crystal & symmetry & system & functional & WF [eV] \\
\hline
Fe2Pt (100) & Fd-3m, No. 227 & - & DFT (r2SCAN) & 4.17 \\
PdAg4Zn5 (101) & P4/mmm, No. 123 & 12.1 Å thick & mBEEF & 4.19 \\
Ta2NbWRu2 (100) & Cmmm, No. 65 & 4.4 Å thick & WC & 4.13 \\
HfIrAs & Pnma & (110) surface & r²SCAN+rVV10 & 4.61 \\
TaIrZn2 (110) & F-43m, No. 216 & 8.7 Å thick & WC & 4.68 \\
C15 CaPd2 & Fd-3m & (100) surface & DFT (r2SCAN) & 3.43 \\
Y5Pd4Ga (110) & P4/mmm, No. 123 & 9.8 Å thick & DFT (PBEsol) & 3.33 \\
MgCo6P4 (0001) & P-6m2, No. 187 & outermost layer MgCo3P, subsurface Co3P3 & DFT (r2SCAN) & 4.35 \\